First-principles data

crystal, symmetry, theory, result
Hf₃ZrC₂Te₂, "P3m1, trigonal", r2SCAN meta-GGA, DOS at the Fermi level (SOC included) 0.19 per eV per atom
"K₃Sb(10-11) (P6₃/mmc)/Al₅C₃N(0001) (P6₃/mmc) junction, coincidence cell 2", -, r2SCAN+rVV10 with HSE06 band edges, valence band lineup (K₃Sb measured from Al₅C₃N) 1.26 eV; conduction band lineup (K₃Sb measured from Al₅C₃N) -0.168 eV
CaHf(PO₄)₂, "C2/m, monoclinic", r2SCAN meta-GGA, effective electron mass in the b direction 1.0 m_e; electron effective mass along a direction 7° from [001] 1.7 m_e; me* at 7° from the (100) plane normal 2.5 m_e
Hf₅RhSb₂, "I4/mcm, tetragonal", r2SCAN meta-GGA, volume 20.8 Å³ per atom